Calculated properties

Task: estimate the DFT (r2SCAN) result for triclinic Na4P2PdS8 (P-1).
Answer: conduction-band effective mass 16° off the bc-plane normal 1.5 m₀, me* at 16° from c 4.8 m₀ and conduction-band effective mass at 3° to the b direction 28 m₀

Q: What does r²SCAN+rVV10 give for orthorhombic CsScSeTe2Zn (Cmcm)?
A: The electron effective mass along a is 0.29 m₀, the c-axis electron effective mass is 2.2 m₀ and the me* along b is 6.0 m₀.

Q: What does DFT (r2SCAN) give for orthorhombic LaMnN2 (Pmmn)?
A: The electron effective mass along a is 0.37 m₀, the me* along b is 0.46 m₀ and the c-axis electron effective mass is 2.4 m₀.

Task: estimate the r²SCAN+U result for MgZnMnF6 (P-31c).
Answer: me* (∥ ab) 0.51 m₀ and c-axis electron effective mass 0.56 m₀

Task: estimate the DFT (r2SCAN) result for tetragonal CuF6Rb2Zn (I4/mmm).
Answer: me* (∥ ab) 12 m₀

Q: What does r²SCAN+rVV10 give for orthorhombic BaCl5Pd (Immm)?
A: The electron effective mass along a is 0.045 m₀, the me* along b is 5.9 m₀ and the c-axis electron effective mass is 26 m₀.

Task: estimate the r²SCAN+rVV10 result for monoclinic Cl4HgMg (C2/m).
Answer: me* at 15° from c 0.40 m₀, me* along b 0.42 m₀ and conduction-band effective mass 15° off the bc-plane normal 0.73 m₀

Task: estimate the DFT (r2SCAN) result for trigonal Ca3H12Rh2 (P-3m1).
Answer: me* (∥ ab) 0.68 m₀ and c-axis electron effective mass 1.3 m₀